Calculated properties

Task: estimate the DFT (PBE) result for InSbO2Se2 (Cmmm).
Answer: volume of the unit cell 241.3 Å³ and number of atoms in the cell 12